GaV<sub>12</sub>Si<sub>3</sub> in Pmmm, #47 / r²SCAN / plasma frequency: 2.78 eV / rms Fermi velocity: 1.87 ×10⁵ m/s / resistivity times mean free path: 13.2 ×10⁻¹⁶ Ω m² / lowest plasma frequency: 2.75 eV / highest plasma frequency: 2.82 eV / resistivity times mean free path along best axis: 13.0 ×10⁻¹⁶ Ω m²
Bi<sub>4</sub>SnSr<sub>2</sub> in P-4m2, #115 / r²SCAN+rVV10 / plasma frequency: 4.33 eV / rms Fermi velocity: 8.36 ×10⁵ m/s / resistivity times mean free path: 30.6 ×10⁻¹⁶ Ω m² / lowest plasma frequency: 0.91 eV / highest plasma frequency: 5.26 eV / resistivity times mean free path along best axis: 22.0 ×10⁻¹⁶ Ω m²